Simulation summary

| compound | functional | remark | result | measured |
|---|---|---|---|---|
| CrN(100) on top of BaSe(100) | r2SCAN+rVV10 with HSE06 band edges | - | valence band offset ΔE<sub>v</sub> (positive if lower in BaSe) 0.56 eV; conduction band offset ΔE<sub>c</sub> (positive if lower in BaSe) -0.49 eV | - |
| MgSiAs<sub>2</sub>(110) on top of AgGaSe<sub>2</sub>(110) | r2SCAN+rVV10 | not checked against measurements | valence band offset ΔE<sub>v</sub> (positive if lower in AgGaSe<sub>2</sub>) 0.06 eV; conduction band offset ΔE<sub>c</sub> (positive if lower in AgGaSe<sub>2</sub>) 0.69 eV | - |
| Pm-3m LaAlO3(110) on I-42d CuGaS2(110) | r2SCAN+rVV10 with HSE06 band edges | - | valence band offset ΔE<sub>v</sub> (positive if lower in CuGaS<sub>2</sub>) -2.71 eV; conduction band offset ΔE<sub>c</sub> (positive if lower in CuGaS<sub>2</sub>) -0.0268 eV | - |
| BaZrO<sub>3</sub>(100) on top of Co<sub>3</sub>O<sub>4</sub>(100) | r2SCAN+rVV10 with HSE06 band edges | - | valence band offset ΔE<sub>v</sub> (positive if lower in Co<sub>3</sub>O<sub>4</sub>) 0.786 eV; conduction band offset ΔE<sub>c</sub> (positive if lower in Co<sub>3</sub>O<sub>4</sub>) 2.26 eV | - |
| MgCl<sub>2</sub>(0001) on top of hexagonal GaN(10-10) | r2SCAN+rVV10 with HSE06 band edges | - | valence band offset ΔE<sub>v</sub> (positive if lower in GaN) -2.64 eV; conduction band offset ΔE<sub>c</sub> (positive if lower in GaN) 1.16 eV | - |
| NbFeSb(100) on top of MgO(100) | r2SCAN+rVV10 with HSE06 band edges | - | valence band offset ΔE<sub>v</sub> (positive if lower in MgO) 2.64 eV; conduction band offset ΔE<sub>c</sub> (positive if lower in MgO) -2.80 eV | - |
| hexagonal GaN(10-10) on top of MgO<sub>2</sub>H<sub>2</sub>(0001) | r2SCAN+rVV10 with HSE06 band edges | - | valence band offset ΔE<sub>v</sub> (positive if lower in MgO<sub>2</sub>H<sub>2</sub>) 2.89 eV; conduction band offset ΔE<sub>c</sub> (positive if lower in MgO<sub>2</sub>H<sub>2</sub>) -0.459 eV | - |
| c-BN(100) on top of Zn<sub>3</sub>P<sub>2</sub>(001) | r2SCAN+rVV10 with HSE06 band edges | - | valence band offset ΔE<sub>v</sub> (positive if lower in Zn<sub>3</sub>P<sub>2</sub>) -2.71 eV; conduction band offset ΔE<sub>c</sub> (positive if lower in Zn<sub>3</sub>P<sub>2</sub>) 1.91 eV | - |
| Pnnm PtO2(110) on Fm-3m Na2S(110) | r2SCAN+rVV10 with HSE06 band edges | - | valence band offset ΔE<sub>v</sub> (positive if lower in Na<sub>2</sub>S) 0.20 eV; conduction band offset ΔE<sub>c</sub> (positive if lower in Na<sub>2</sub>S) -1.27 eV | - |
| P41212 TeO2(100) on I4/mmm La2O2Te(101) | r2SCAN+rVV10 with HSE06 band edges | - | valence band offset ΔE<sub>v</sub> (positive if lower in La<sub>2</sub>O<sub>2</sub>Te) -2.47 eV; conduction band offset ΔE<sub>c</sub> (positive if lower in La<sub>2</sub>O<sub>2</sub>Te) -0.96 eV | - |
| CaCN<sub>2</sub>(11-20) on top of WSe<sub>2</sub>(0001) | r2SCAN+rVV10 with HSE06 band edges | - | valence band offset ΔE<sub>v</sub> (positive if lower in WSe<sub>2</sub>) -0.0340 eV; conduction band offset ΔE<sub>c</sub> (positive if lower in WSe<sub>2</sub>) 3.40 eV | - |
| CdSnP<sub>2</sub>(110) on top of MgGeAs<sub>2</sub>(110) | r2SCAN+rVV10 | not checked against measurements | valence band offset ΔE<sub>v</sub> (positive if lower in MgGeAs<sub>2</sub>) 0.02 eV; conduction band offset ΔE<sub>c</sub> (positive if lower in MgGeAs<sub>2</sub>) -0.36 eV | - |
| LaScO<sub>3</sub>(001) on top of Si(100), coincidence cell 2 | r2SCAN+rVV10 with HSE06 band edges | - | valence band offset ΔE<sub>v</sub> (positive if lower in Si) -3.84 eV; conduction band offset ΔE<sub>c</sub> (positive if lower in Si) 0.879 eV | the interface of Si with LaScO3 (amorphous): valence band offset = 2.5 eV (Si's edge is the higher, film, internal photoemission and photoconductivity), conduction band offset = 2 eV (LaScO3's edge is the higher, film, internal photoemission and photoconductivity) |
| BiOCl(001) on top of RbHoS<sub>2</sub>(10-11) | r2SCAN+rVV10 with HSE06 band edges | 4f levels left out | valence band offset ΔE<sub>v</sub> (positive if lower in RbHoS<sub>2</sub>) -2.88 eV | - |
| HfO<sub>2</sub>(010) (Pbca) on top of Gd<sub>3</sub>NbO<sub>7</sub>(010) | r2SCAN+rVV10 with HSE06 band edges | 4f levels left out | valence band offset ΔE<sub>v</sub> (positive if lower in Gd<sub>3</sub>NbO<sub>7</sub>) -2.30 eV; conduction band offset ΔE<sub>c</sub> (positive if lower in Gd<sub>3</sub>NbO<sub>7</sub>) -0.55 eV | - |
| MoSe<sub>2</sub>(0001) on top of MgB<sub>9</sub>N(0001) | r2SCAN+rVV10 with HSE06 band edges | - | valence band offset ΔE<sub>v</sub> (positive if lower in MgB<sub>9</sub>N) 0.36 eV; conduction band offset ΔE<sub>c</sub> (positive if lower in MgB<sub>9</sub>N) -0.59 eV | - |
| GdTaO<sub>4</sub>(001) on top of GeF<sub>2</sub>(100) | r2SCAN+rVV10 with HSE06 band edges | 4f levels left out | valence band offset ΔE<sub>v</sub> (positive if lower in GeF<sub>2</sub>) -1.39 eV; conduction band offset ΔE<sub>c</sub> (positive if lower in GeF<sub>2</sub>) -0.93 eV | - |
| ZrSe<sub>3</sub>(001) on top of Sb<sub>2</sub>Te<sub>3</sub>(0001) | r2SCAN+rVV10 with HSE06 band edges | - | valence band offset ΔE<sub>v</sub> (positive if lower in Sb<sub>2</sub>Te<sub>3</sub>) -0.724 eV; conduction band offset ΔE<sub>c</sub> (positive if lower in Sb<sub>2</sub>Te<sub>3</sub>) 0.0108 eV | - |
| Ba<sub>2</sub>ZnN<sub>2</sub>(001) on top of CuAlTe<sub>2</sub>(001), coincidence cell 2 | r2SCAN+rVV10 with HSE06 band edges | - | valence band offset ΔE<sub>v</sub> (positive if lower in CuAlTe<sub>2</sub>) 0.906 eV; conduction band offset ΔE<sub>c</sub> (positive if lower in CuAlTe<sub>2</sub>) -0.0207 eV | - |
| P-4m2 CdZnTe2(112) [zincblende (110)] on F-43m CdSe(110), fit 2 | HSE06 | not checked against measurements | valence band offset ΔE<sub>v</sub> (positive if lower in CdSe) 0.92 eV; conduction band offset ΔE<sub>c</sub> (positive if lower in CdSe) 1.07 eV | - |
| cubic GeTe(111) on top of Cs<sub>2</sub>SnCl<sub>6</sub>(111) | r2SCAN+rVV10 with HSE06 band edges | - | valence band offset ΔE<sub>v</sub> (positive if lower in Cs<sub>2</sub>SnCl<sub>6</sub>) 3.58 eV; conduction band offset ΔE<sub>c</sub> (positive if lower in Cs<sub>2</sub>SnCl<sub>6</sub>) -0.06 eV | - |
| La<sub>2</sub>Zr<sub>2</sub>O<sub>7</sub>(110) on top of As<sub>2</sub>Se<sub>3</sub>(010) | r2SCAN+rVV10 with HSE06 band edges | - | valence band offset ΔE<sub>v</sub> (positive if lower in As<sub>2</sub>Se<sub>3</sub>) -1.12 eV; conduction band offset ΔE<sub>c</sub> (positive if lower in As<sub>2</sub>Se<sub>3</sub>) 2.46 eV | - |
| Mg<sub>3</sub>Sb<sub>2</sub>(10-11) on top of trigonal La<sub>2</sub>O<sub>3</sub>(0001), coincidence cell 2 | r2SCAN+rVV10 with HSE06 band edges | - | valence band offset ΔE<sub>v</sub> (positive if lower in La<sub>2</sub>O<sub>3</sub>) 3.43 eV; conduction band offset ΔE<sub>c</sub> (positive if lower in La<sub>2</sub>O<sub>3</sub>) -1.32 eV | - |
| CaTiO<sub>3</sub>(001) on top of InGaSb<sub>2</sub>(100) [zincblende (110)] | r2SCAN+rVV10 with HSE06 band edges | - | valence band offset ΔE<sub>v</sub> (positive if lower in InGaSb<sub>2</sub>) -3.72 eV; conduction band offset ΔE<sub>c</sub> (positive if lower in InGaSb<sub>2</sub>) 0.10 eV | - |
| Lu<sub>2</sub>O<sub>3</sub>(110) on top of cubic HfO<sub>2</sub>(110) | r2SCAN+rVV10 with HSE06 band edges | - | valence band offset ΔE<sub>v</sub> (positive if lower in HfO<sub>2</sub>) -0.40 eV; conduction band offset ΔE<sub>c</sub> (positive if lower in HfO<sub>2</sub>) -0.11 eV | - |
| Fm-3m PbF2(111) on R-3m SnSb2Te4(0001) | r2SCAN+rVV10 with HSE06 band edges | - | valence band offset ΔE<sub>v</sub> (positive if lower in SnSb<sub>2</sub>Te<sub>4</sub>) -2.43 eV; conduction band offset ΔE<sub>c</sub> (positive if lower in SnSb<sub>2</sub>Te<sub>4</sub>) 2.78 eV | - |
| orthorhombic BaTiO<sub>3</sub>(010) on top of Cu<sub>2</sub>WS<sub>4</sub>(001) | r2SCAN+rVV10 with HSE06 band edges | - | valence band offset ΔE<sub>v</sub> (positive if lower in Cu<sub>2</sub>WS<sub>4</sub>) -0.64 eV; conduction band offset ΔE<sub>c</sub> (positive if lower in Cu<sub>2</sub>WS<sub>4</sub>) 0.57 eV | - |
| cubic CdSe(110) on top of SrBiO<sub>3</sub>(10-1) | r2SCAN+rVV10 with HSE06 band edges | - | valence band offset ΔE<sub>v</sub> (positive if lower in SrBiO<sub>3</sub>) 0.482 eV; conduction band offset ΔE<sub>c</sub> (positive if lower in SrBiO<sub>3</sub>) 0.782 eV | - |
| ZnSnP<sub>2</sub>(100) on top of AlP(100), coincidence cell 2 | r2SCAN+rVV10 with dielectric-dependent hybrid r2SCAN band edges | not checked against measurements | valence band offset ΔE<sub>v</sub> (positive if lower in AlP) 0.83 eV; conduction band offset ΔE<sub>c</sub> (positive if lower in AlP) 0.06 eV | - |
| RbYS<sub>2</sub>(0001) on top of PbClF(001) | r2SCAN+rVV10 with HSE06 band edges | - | valence band offset ΔE<sub>v</sub> (positive if lower in PbClF) 4.11 eV; conduction band offset ΔE<sub>c</sub> (positive if lower in PbClF) 3.04 eV | - |
| AgAlTe<sub>2</sub>(103) on top of AgInSe<sub>2</sub>(103), coincidence cell 3 | r2SCAN+rVV10 with HSE06 band edges | not checked against measurements | valence band offset ΔE<sub>v</sub> (positive if lower in AgInSe<sub>2</sub>) 0.35 eV; conduction band offset ΔE<sub>c</sub> (positive if lower in AgInSe<sub>2</sub>) 1.43 eV | - |
| P63/mmc Zr2N2S(0001) on P41212 SiO2(101) | r2SCAN+rVV10 with HSE06 band edges | - | valence band offset ΔE<sub>v</sub> (positive if lower in SiO<sub>2</sub>) 3.01 eV; conduction band offset ΔE<sub>c</sub> (positive if lower in SiO<sub>2</sub>) -3.11 eV | - |